First-principles data

compound & space group & theory & result \\
\hline
MgV$_2$F$_{12}$ & P$\bar{3}$, no. 147 & r2SCAN+U+rVV10 & unit cell volume (15 atoms) 179.4 Å³ \\
HgSnBi$_2$ & I$\bar{4}$2d, no. 122 & DFT-r2SCAN & unit cell volume (Z = 4) 616.7 Å³ \\
Pt$_2$ZrIn & P6$_3$/mmc, no. 194 & DFT-r2SCAN & unit cell volume 149.8 Å³; number of atoms in the cell 8 \\
IrAg2Cu3 & P2/m & vdW-DF2 & unit cell volume 94.84 Å³; number of atoms in the cell 6 \\
Ti$_7$Ir & Pm$\bar{3}$, no. 200 & DFT (LDA) & unit cell volume (8 atoms) 122.1 Å³ \\
ZnTe & F-43m & DFT-PBEsol & unit cell volume 223.3 Å³; number of formula units Z 4 \\
Li2Ca2(CO3)3 & Cm & DFT-PBE & volume of the conventional unit cell 380.5 Å³; number of atoms in the cell 32 \\
Cu2MgSiS4 & I-42m & r2SCAN+rVV10 & unit cell volume 293.8 Å³; number of atoms in the cell 16 \\
ZrSi2C3 & Imm2 & DFT-HSE06 & unit cell volume 144.7 Å³; number of atoms in the cell 12 \\
ZnNiSb2O5 & P21/c & r2SCAN+U+rVV10 & volume of the conventional unit cell (Z = 4) 581.4 Å³; volume per atom 16.15 Å³ \\
KNdO2 & P63/mmc & r2SCAN+rVV10 & unit-cell volume (8 atoms) 140.3 Å³ \\
Fe3CoSb4 & P-3m1 & DFT-r2SCAN & unit-cell volume 144.0 Å³; number of atoms in the cell 8 \\
AlSc3GaN5 & R3m & PET-OMat-S (machine-learned potential) & unit-cell volume (hexagonal axes) 317.0 Å³; number of formula units Z 3 \\
VMo$_3$N$_4$ & P$\bar{3}$m1, no. 164 & DFT-HSE06 & unit cell volume (Z = 1) 75.61 Å³ \\
Hf$_3$V$_2$Se$_8$Te$_2$ & P3m1, no. 156 & PBE+D3(BJ) & cell volume 342.4 Å³; number of formula units Z 1; volume per atom 22.83 Å³ \\
CaSnSeO$_6$ & P312, no. 149 & SevenNet-l3i5 (machine-learned potential) & volume of the unit cell 119.2 Å³; number of atoms in the cell 9 \\